Compound; Symmetry; System; Theory; E_vac − EF [eV]; experiment
Ti₂PtAuAl₂; P6̄m2; (101̄0) facet, PtAl-terminated, with 2 Ti beneath; r²SCAN; 4.89; -
WN; Pnma; (001) facet; r²SCAN; 4.89; WN (phase not stated): work function = 5 eV